Calculations on Ag1 Co2 in P-3m1 with r²SCAN yield a density of states N(E) averaged over approximately EF ± 0.2 eV of 0.630 states/eV per atom, a degree of spin polarisation around EF of -57.39 % and a largest on-site spin moment of 1.995 Bohr magnetons.
With r²SCAN, we obtain for Cu1 Ga4 Ni1 Sc2 in Amm2 a number of 4s electrons per gallium atom in filled states of 1.1, a centroid of the occupied Ga 4s PDOS (EF = 0) of -7.07 eV, a number of 4p electrons per gallium atom in filled states of 2.5 and a centroid of the occupied Ga 4p PDOS (EF = 0) of -3.46 eV.